{"formula": "ZnKN", "sg": "I4/mmm, #139", "xc": "r²SCAN+rVV10", "net moment [μB per formula unit]": 0.00}
{"formula": "InYTe3", "sg": "C2/m, #12", "xc": "r²SCAN+rVV10", "net moment [μB per formula unit]": 0.00}
{"formula": "In4Ir3Ru", "sg": "Im-3m, #229", "xc": "r²SCAN+rVV10", "net moment [μB per formula unit]": 0.00}
{"formula": "HfZrV2S8", "sg": "P1", "xc": "HSE06", "remark": "another spin order may be lower", "net moment [μB per formula unit]": 2.00}
{"formula": "Ga2Fe4Tc2C", "sg": "P4/mmm, #123", "xc": "r2SCAN", "net moment [μB per formula unit]": 12.21}
{"formula": "CaMg2F6", "sg": "C2/m", "xc": "r2SCAN", "net moment [μB per formula unit]": 0.00}
{"formula": "AgCu2Au2Ni4", "sg": "Cm, #8", "xc": "r2SCAN", "remark": "another spin order may be lower", "net moment [μB per formula unit]": 1.69}
{"formula": "Pu2La2O7", "sg": "Fd-3m, #227", "xc": "r2SCAN", "net moment [μB per formula unit]": 8.00}
{"formula": "NiFe3B4", "sg": "Imm2, #44", "xc": "r2SCAN", "remark": "another spin order may be lower", "net moment [μB per formula unit]": 4.09}
{"formula": "VTiAc2O6", "sg": "P2_1/c, #14", "xc": "r²SCAN+U", "net moment [μB per formula unit]": 0.00}
{"formula": "Ni3Ir2Co4", "sg": "C2/m, #12", "xc": "LDA", "remark": "another spin order may be lower", "net moment [μB per formula unit]": 3.09}
{"formula": "RuFeCoGa", "sg": "P-42m", "xc": "HSE06", "remark": "another spin order may be lower", "net moment [μB per formula unit]": 5.12}
{"formula": "Ir5RuCr2", "sg": "I4/mmm, #139", "xc": "LDA", "remark": "another spin order may be lower", "net moment [μB per formula unit]": 1.81}
{"formula": "Ni3LiNa2O6", "sg": "P-1, #2", "xc": "r2SCAN", "remark": "other calculations of this phase find no net moment", "net moment [μB per formula unit]": 3.0}
{"formula": "RuNdSi3", "sg": "I4mm, #107", "xc": "r2SCAN", "remark": "other calculations of this phase find no net moment", "net moment [μB per formula unit]": 3.19}
{"formula": "SnMnCd", "sg": "P4/nmm, #129", "xc": "HSE06", "remark": "not the ground state", "net moment [μB per formula unit]": 0.00}
{"formula": "AuCs5Se2", "sg": "Cm, #8", "xc": "HSE06", "net moment [μB per formula unit]": 0.00}
{"formula": "ZnIr2V", "sg": "P4/mmm, #123", "xc": "r2SCAN", "net moment [μB per formula unit]": 0.62}
{"formula": "TiNi2O4", "sg": "Fd-3m, #227", "xc": "PBEsol", "net moment [μB per formula unit]": 4.00}
{"formula": "Y3Te4", "sg": "R3m, #160", "xc": "vdW-DF-cx", "net moment [μB per formula unit]": 0.00}
{"formula": "TiV", "sg": "Pm", "xc": "r2SCAN", "net moment [μB per formula unit]": 0.00}
{"formula": "Rh4Fe16Mo3Cr", "sg": "P-43m, #215", "xc": "r2SCAN", "remark": "doubtful; another spin order may be lower", "net moment [μB per formula unit]": 42.16}
{"formula": "ZrY5N6", "sg": "C2/m, #12", "xc": "r2SCAN", "net moment [μB per formula unit]": 0.00}
{"formula": "MoNaNF3", "sg": "Cc, #9", "xc": "r2SCAN", "net moment [μB per formula unit]": 0.00}
{"formula": "CsSrVI6", "sg": "C2", "xc": "r²SCAN+U+rVV10", "net moment [μB per formula unit]": 2.00}
{"formula": "GaDy3O6", "sg": "Cmc2_1, #36", "xc": "r2SCAN", "remark": "4f moments left out", "net moment [μB per formula unit]": 0.00}
{"formula": "Pd3Co3GeSi2", "sg": "P-6", "xc": "PBE", "remark": "another spin order may be lower", "net moment [μB per formula unit]": 1.90}
{"formula": "eta-Co2Hf4N", "xc": "r2SCAN", "net moment [μB per formula unit]": 0.00}
{"formula": "Pb3Zn4S4", "sg": "P3m1", "xc": "PBEsol", "net moment [μB per formula unit]": 0.00}
{"formula": "Cd3Rh4Sc", "sg": "I4/mmm, #139", "xc": "r2SCAN", "net moment [μB per formula unit]": 0.00}
{"formula": "EuTa2NbO6", "sg": "Immm", "xc": "r2SCAN", "net moment [μB per formula unit]": 6.95}
{"formula": "NaSrHg", "sg": "I4/mmm", "xc": "r²SCAN+rVV10", "net moment [μB per formula unit]": 0.00}